Crystal, Space group, Case, Method, Result
SnS0.75Te0.25, Pnma, random alloy, HSE06, "separation between the VBM and the conduction-band edge close to wave vector (0, 0.49, 0.12) 1.42 eV; separation between the VBM and the conduction-band edge close to wave vector (0, 0.3, 0.24) 1.46 eV; separation between the VBM and the conduction-band edge close to wave vector (0, 0.36, 0.13) 1.67 eV"
Zn2MoO4(Se0.5Te0.5O3), P21, randomly substituted solid solution, HSE06, "energy gap to the conduction band edge at the zone-boundary point k = (0, 0.5, 0.5) 5.06 eV"
ZnSnSb0.208P1.792, I-42d, randomly substituted solid solution, HSE06, "energy gap to the conduction band edge at the zone-boundary point k = (0.5, 0.5, 0) 1.68 eV; energy gap to the conduction band edge at the zone-boundary point k = (0, 0, 1) 1.84 eV; separation between the VBM and the conduction-band edge close to wave vector (0, 0, 0.69) 1.86 eV"
InTa0.9Nb0.1O4, P2/c, random alloy, HSE06, "separation between the VBM and the conduction-band edge close to wave vector (0.23, 0, −0.4) 5.30 eV; energy gap to the conduction band edge at the zone-boundary point k = (0, 0.5, 0) 5.40 eV; separation between the VBM and the conduction-band edge close to wave vector (0.04, 0.5, −0.13) 5.43 eV; separation between the VBM and the conduction-band edge close to wave vector (0.27, 0.5, −0.36) 5.44 eV"
Hf0.25Zr0.75SiO4, I41/amd, randomly substituted solid solution, HSE06, "separation between the VBM and the conduction-band edge close to wave vector (0.53, 0.43, 0.47) 6.56 eV; energy gap to the conduction band edge at the zone-boundary point k = (0.5, 0.5, 0) 6.57 eV; separation between the VBM and the conduction-band edge close to wave vector (0, 0, 0.16) 6.85 eV"